Computed values

Crystal, Space group, Functional, Calculated bandgap energy [eV]
Al1 As5 B2 Ga2, Cm, MS-PBEl, 0.76